Formula & Space group & Case & Theory & Remark & Result \\
\hline
ScNbNi2Sn2 & R3m & electrons & HSE06+SOC & - & Seebeck coefficient at 300 K and a carrier concentration of 1e+18 cm⁻³ -579 μV K⁻¹; Seebeck coefficient at 300 K and a carrier concentration of 1e+19 cm⁻³ -382 μV K⁻¹; Seebeck coefficient at 300 K and a carrier concentration of 1e+20 cm⁻³ -190 μV K⁻¹; Seebeck coefficient at 300 K and a carrier concentration of 1e+21 cm⁻³ -51 μV K⁻¹ \\
β-TeO$_{2}$ & No. 61 & hole-type charge carriers & HSE06+SOC & - & Seebeck coefficient at 300 K and a carrier concentration of 1e+18 cm⁻³ 504 μV K⁻¹; Seebeck coefficient at 300 K and a carrier concentration of 1e+19 cm⁻³ 308 μV K⁻¹; Seebeck coefficient at 300 K and a carrier concentration of 1e+20 cm⁻³ 132 μV K⁻¹; Seebeck coefficient at 300 K and a carrier concentration of 1e+21 cm⁻³ 33 μV K⁻¹ \\
AgYCaSe$_{3}$ & No. 11 & negative charge carriers (e⁻) & HSE06+SOC & - & Seebeck coefficient at 300 K and a carrier concentration of 1e+18 cm⁻³ -411 μV K⁻¹; Seebeck coefficient at 300 K and a carrier concentration of 1e+19 cm⁻³ -220 μV K⁻¹; Seebeck coefficient at 300 K and a carrier concentration of 1e+20 cm⁻³ -76 μV K⁻¹ \\
SnGeO$_{4}$ & No. 65 & hole-type charge carriers & r²SCAN+SOC & - & Seebeck coefficient at 300 K and a carrier concentration of 1e+18 cm⁻³ 540 μV K⁻¹; Seebeck coefficient at 300 K and a carrier concentration of 1e+19 cm⁻³ 343 μV K⁻¹; Seebeck coefficient at 300 K and a carrier concentration of 1e+20 cm⁻³ 161 μV K⁻¹; Seebeck coefficient at 300 K and a carrier concentration of 1e+21 cm⁻³ 48 μV K⁻¹ \\
C$_{6}$H$_{6}$N$_{4}$O$_{3}$Pb & No. 2 & hole-type charge carriers & HSE06+SOC & - & Seebeck coefficient at 300 K and a carrier concentration of 1e+18 cm⁻³ 711 μV K⁻¹; Seebeck coefficient at 300 K and a carrier concentration of 1e+19 cm⁻³ 513 μV K⁻¹; Seebeck coefficient at 300 K and a carrier concentration of 1e+20 cm⁻³ 315 μV K⁻¹; Seebeck coefficient at 300 K and a carrier concentration of 1e+21 cm⁻³ 116 μV K⁻¹ \\
TiPb$_{4}$O$_{6}$ & No. 9 & hole-type charge carriers & HSE06+SOC & - & Seebeck coefficient at 300 K and a carrier concentration of 1e+18 cm⁻³ 661 μV K⁻¹; Seebeck coefficient at 300 K and a carrier concentration of 1e+19 cm⁻³ 463 μV K⁻¹; Seebeck coefficient at 300 K and a carrier concentration of 1e+20 cm⁻³ 270 μV K⁻¹; Seebeck coefficient at 300 K and a carrier concentration of 1e+21 cm⁻³ 88 μV K⁻¹ \\
LiNb3O8 & Cmcm & electrons & HSE06+SOC & - & Seebeck coefficient at 300 K and a carrier concentration of 1e+18 cm⁻³ -561 μV K⁻¹; Seebeck coefficient at 300 K and a carrier concentration of 1e+19 cm⁻³ -363 μV K⁻¹; Seebeck coefficient at 300 K and a carrier concentration of 1e+20 cm⁻³ -176 μV K⁻¹; Seebeck coefficient at 300 K and a carrier concentration of 1e+21 cm⁻³ -41 μV K⁻¹ \\
ScBiS$_{3}$ & No. 11 & hole-type charge carriers & r²SCAN+SOC & The undoped crystal's own electrons and holes change the coefficient by 10 μV/K or more up to 10¹⁸ per cm³ at 900 K, and the second set's often at heavier doping and lower temperature too. Those values hang on the gap, and on giving electrons and holes the same relaxation time. r2SCAN usually makes a gap too narrow. HSE06 gives these bands a gap of 1.39 eV & Seebeck coefficient at 300 K and a carrier concentration of 1e+18 cm⁻³ 516 μV K⁻¹; Seebeck coefficient at 300 K and a carrier concentration of 1e+19 cm⁻³ 320 μV K⁻¹; Seebeck coefficient at 300 K and a carrier concentration of 1e+20 cm⁻³ 143 μV K⁻¹; Seebeck coefficient at 300 K and a carrier concentration of 1e+21 cm⁻³ 23 μV K⁻¹ \\
ScLaBa$_{3}$S$_{6}$ & No. 167 & hole-type charge carriers & HSE06+SOC & - & Seebeck coefficient at 300 K and a carrier concentration of 1e+18 cm⁻³ 634 μV K⁻¹; Seebeck coefficient at 300 K and a carrier concentration of 1e+19 cm⁻³ 438 μV K⁻¹; Seebeck coefficient at 300 K and a carrier concentration of 1e+20 cm⁻³ 251 μV K⁻¹; Seebeck coefficient at 300 K and a carrier concentration of 1e+21 cm⁻³ 110 μV K⁻¹ \\
Nb$_{2}$LaRb$_{2}$O$_{7}$Cl & No. 123 & negative charge carriers (e⁻) & r²SCAN+SOC & - & Seebeck coefficient at 300 K and a carrier concentration of 1e+18 cm⁻³ -494 μV K⁻¹; Seebeck coefficient at 300 K and a carrier concentration of 1e+19 cm⁻³ -298 μV K⁻¹; Seebeck coefficient at 300 K and a carrier concentration of 1e+20 cm⁻³ -119 μV K⁻¹; Seebeck coefficient at 300 K and a carrier concentration of 1e+21 cm⁻³ -16 μV K⁻¹ \\
Zn2TiO4 & Imma & holes & r²SCAN+SOC & - & Seebeck coefficient at 300 K and a carrier concentration of 1e+18 cm⁻³ 563 μV K⁻¹; Seebeck coefficient at 300 K and a carrier concentration of 1e+19 cm⁻³ 366 μV K⁻¹; Seebeck coefficient at 300 K and a carrier concentration of 1e+20 cm⁻³ 180 μV K⁻¹; Seebeck coefficient at 300 K and a carrier concentration of 1e+21 cm⁻³ 67 μV K⁻¹ \\
InBiTe & No. 62 & negative charge carriers (e⁻) & HSE06+SOC & - & Seebeck coefficient at 300 K and a carrier concentration of 1e+18 cm⁻³ -366 μV K⁻¹; Seebeck coefficient at 300 K and a carrier concentration of 1e+19 cm⁻³ -188 μV K⁻¹; Seebeck coefficient at 300 K and a carrier concentration of 1e+20 cm⁻³ -77 μV K⁻¹; Seebeck coefficient at 300 K and a carrier concentration of 1e+21 cm⁻³ -30 μV K⁻¹ \\
InNi$_{2}$Zr$_{2}$Sb & No. 122 & hole-type charge carriers & r²SCAN+SOC & The undoped crystal's own electrons and holes change the coefficient by 10 μV/K or more up to 10¹⁹ per cm³ at 600 K and up to 10²⁰ at 900 K, and the second set's often at heavier doping and lower temperature too. Those values, of which some even have their sign reversed, hang on the gap, and on giving electrons and holes the same relaxation time. HSE06 gives these bands a gap of 0.58 eV & Seebeck coefficient at 300 K and a carrier concentration of 1e+18 cm⁻³ 698 μV K⁻¹; Seebeck coefficient at 300 K and a carrier concentration of 1e+19 cm⁻³ 499 μV K⁻¹; Seebeck coefficient at 300 K and a carrier concentration of 1e+20 cm⁻³ 302 μV K⁻¹; Seebeck coefficient at 300 K and a carrier concentration of 1e+21 cm⁻³ 119 μV K⁻¹ \\
NiTaB$_{2}$ & No. 62 & negative charge carriers (e⁻) & r²SCAN+SOC & The undoped crystal's own electrons and holes change the coefficient by 10 μV/K or more up to 10²¹ per cm³ at 300 K, up to 10²¹ at 600 K and up to 10²¹ at 900 K, and the second set's often at heavier doping and lower temperature too. Those values, of which some even have their sign reversed, hang on the overlap, and on giving electrons and holes the same relaxation time. r2SCAN can close a real gap. HSE06 gives these bands no gap & Seebeck coefficient at 300 K and a carrier concentration of 1e+18 cm⁻³ 1 μV K⁻¹; Seebeck coefficient at 300 K and a carrier concentration of 1e+19 cm⁻³ 1 μV K⁻¹; Seebeck coefficient at 300 K and a carrier concentration of 1e+20 cm⁻³ 1 μV K⁻¹; Seebeck coefficient at 300 K and a carrier concentration of 1e+21 cm⁻³ -1 μV K⁻¹ \\
AlZnNa$_{2}$F$_{7}$ weberite & - & hole-type charge carriers & HSE06+SOC & - & Seebeck coefficient at 300 K and a carrier concentration of 1e+18 cm⁻³ 653 μV K⁻¹; Seebeck coefficient at 300 K and a carrier concentration of 1e+19 cm⁻³ 455 μV K⁻¹; Seebeck coefficient at 300 K and a carrier concentration of 1e+20 cm⁻³ 263 μV K⁻¹; Seebeck coefficient at 300 K and a carrier concentration of 1e+21 cm⁻³ 100 μV K⁻¹ \\
NiAs-type BaO & P63/mmc & holes & HSE06+SOC & - & Seebeck coefficient at 300 K and a carrier concentration of 1e+18 cm⁻³ 678 μV K⁻¹; Seebeck coefficient at 300 K and a carrier concentration of 1e+19 cm⁻³ 480 μV K⁻¹; Seebeck coefficient at 300 K and a carrier concentration of 1e+20 cm⁻³ 289 μV K⁻¹; Seebeck coefficient at 300 K and a carrier concentration of 1e+21 cm⁻³ 137 μV K⁻¹ \\
Sr2IrNbO6 & C2/m & electrons & r²SCAN+SOC & - & Seebeck coefficient at 300 K and a carrier concentration of 1e+18 cm⁻³ -601 μV K⁻¹; Seebeck coefficient at 300 K and a carrier concentration of 1e+19 cm⁻³ -404 μV K⁻¹; Seebeck coefficient at 300 K and a carrier concentration of 1e+20 cm⁻³ -212 μV K⁻¹; Seebeck coefficient at 300 K and a carrier concentration of 1e+21 cm⁻³ -54 μV K⁻¹ \\
chalcopyrite CdGeP$_{2}$ & No. 122 & negative charge carriers (e⁻) & HSE06+SOC & - & Seebeck coefficient at 300 K and a carrier concentration of 1e+18 cm⁻³ -221 μV K⁻¹; Seebeck coefficient at 300 K and a carrier concentration of 1e+19 cm⁻³ -78 μV K⁻¹; Seebeck coefficient at 300 K and a carrier concentration of 1e+20 cm⁻³ -94 μV K⁻¹ \\
Lu$_{2}$Ge$_{2}$O$_{7}$ & No. 12 & negative charge carriers (e⁻) & HSE06+SOC & - & Seebeck coefficient at 300 K and a carrier concentration of 1e+18 cm⁻³ -378 μV K⁻¹; Seebeck coefficient at 300 K and a carrier concentration of 1e+19 cm⁻³ -190 μV K⁻¹; Seebeck coefficient at 300 K and a carrier concentration of 1e+20 cm⁻³ -57 μV K⁻¹ \\
Sr3WO6 & C2/m & holes & HSE06+SOC & - & Seebeck coefficient at 300 K and a carrier concentration of 1e+18 cm⁻³ 650 μV K⁻¹; Seebeck coefficient at 300 K and a carrier concentration of 1e+19 cm⁻³ 453 μV K⁻¹; Seebeck coefficient at 300 K and a carrier concentration of 1e+20 cm⁻³ 266 μV K⁻¹; Seebeck coefficient at 300 K and a carrier concentration of 1e+21 cm⁻³ 141 μV K⁻¹ \\
ReLi$_{5}$N$_{4}$ & No. 59 & negative charge carriers (e⁻) & HSE06+SOC & - & Seebeck coefficient at 300 K and a carrier concentration of 1e+18 cm⁻³ -590 μV K⁻¹; Seebeck coefficient at 300 K and a carrier concentration of 1e+19 cm⁻³ -392 μV K⁻¹; Seebeck coefficient at 300 K and a carrier concentration of 1e+20 cm⁻³ -201 μV K⁻¹; Seebeck coefficient at 300 K and a carrier concentration of 1e+21 cm⁻³ -65 μV K⁻¹ \\
ZnCdO$_{2}$ & No. 33 & hole-type charge carriers & r²SCAN+SOC & The undoped crystal's own electrons and holes change the coefficient by 10 μV/K or more up to 10¹⁹ per cm³ at 600 K and up to 10²⁰ at 900 K, and the second set's often at heavier doping and lower temperature too. Those values, of which some even have their sign reversed, hang on the gap, and on giving electrons and holes the same relaxation time. r2SCAN usually makes a gap too narrow. HSE06 gives these bands a gap of 1.59 eV & Seebeck coefficient at 300 K and a carrier concentration of 1e+18 cm⁻³ 617 μV K⁻¹; Seebeck coefficient at 300 K and a carrier concentration of 1e+19 cm⁻³ 421 μV K⁻¹; Seebeck coefficient at 300 K and a carrier concentration of 1e+20 cm⁻³ 237 μV K⁻¹; Seebeck coefficient at 300 K and a carrier concentration of 1e+21 cm⁻³ 96 μV K⁻¹ \\
V$_{2}$ZrBaO$_{8}$ & No. 164 & hole-type charge carriers & r²SCAN+SOC & - & Seebeck coefficient at 300 K and a carrier concentration of 1e+18 cm⁻³ 634 μV K⁻¹; Seebeck coefficient at 300 K and a carrier concentration of 1e+19 cm⁻³ 436 μV K⁻¹; Seebeck coefficient at 300 K and a carrier concentration of 1e+20 cm⁻³ 239 μV K⁻¹; Seebeck coefficient at 300 K and a carrier concentration of 1e+21 cm⁻³ 87 μV K⁻¹ \\